RhLaSi2 in R-3m / DFT (PBEsol) / conventional cell volume (hexagonal axes, Z = 3) 226.1 Å³